Within DFT (PBEsol), TeSeO4 (Ima2) (-4.5% biaxial strain in the (100) plane, other dimensions held) is found to have an electron effective mass m* of 0.40 m0. ScAsO4 (P21/c) was studied in DFT (PBEsol), where its electron effective mass m* equals 0.51 m0. In2Ti2O7 (C2/m) was studied in N12 (remark: doubtful), where its electron effective mass m* equals 1.71 m0. Within TASK, Ba2AgO2F (R-3m) (remark: doubtful) is found to have an electron effective mass m* of 1.19 m0. Fr2HgF4 (I4/mmm) was studied in DFT (r2SCAN), where its electron effective mass m* equals 0.53 m0. Within PBEsol+D3(BJ), C4H4O2 (P21) is found to have an electron effective mass m* of 1.94 m0. SbAlCl6 (C2/m) was studied in rev-vdW-DF2 (remark: doubtful), where its electron effective mass m* equals 3.27 m0. Within DFT (r2SCAN), Ca5Ti2N6 (P-1) is found to have an electron effective mass m* of 0.81 m0. Within r2SCAN+rVV10, C6H3F3 (C2/c) is found to have an electron effective mass m* of 5.80 m0. Within r2SCAN+U, Bi3MnO7 (Pm) is found to have an electron effective mass m* of 1.20 m0. Within hybrid DFT (HSE06), RbMg4P3 (P4/mmm) is found to have an electron effective mass m* of 0.37 m0. Within r2SCAN+U, HgCoNpO6 (P-31c) is found to have an electron effective mass m* of 20.00 m0. K2VO2F3 (Pnma) was studied in DFT (r2SCAN), where its electron effective mass m* equals 13.00 m0. CuCd2InS4 (Cm) was studied in DFT (r2SCAN) (remark: doubtful: the gap is so narrow that the bands may be inverted), where its electron effective mass m* equals 0.09 m0. Within DFT (r2SCAN), VSbO4 (Pnna) is found to have an electron effective mass m* of 3.30 m0. Within DFT (r2SCAN), PuOsH5 (Cmcm) is found to have an electron effective mass m* of 4.50 m0. RbK(OH)Br (P21/m) was studied in r2SCAN+rVV10, where its electron effective mass m* equals 0.42 m0. Within r2SCAN+rVV10, C6H8AgBrN2 (P21/c) is found to have an electron effective mass m* of 4.90 m0. Ba2(C2O4)2·7H2O (C2/c) was studied in r2SCAN+rVV10, where its electron effective mass m* equals 28.00 m0. orthorhombic FeSi2 (pressure: 6 GPa) was studied in hybrid DFT (HSE06) (remark: doubtful: two programs disagree under PBEsol), where its electron effective mass m* equals 2.66 m0. Rb2Li2PdO4 (C2/m) was studied in DFT (r2SCAN), where its electron effective mass m* equals 3.80 m0. C18H13BrN2O2 (Pc) was studied in r2SCAN+rVV10, where its electron effective mass m* equals 3.10 m0. An atomically thin sheet of PdSe6I2 (P-1) (number of layers: 4) was studied in rVV10, where its electron effective mass m* equals 5.13 m0. Within r2SCAN+rVV10, Ba2VS4 (P21/m) is found to have an electron effective mass m* of 3.70 m0.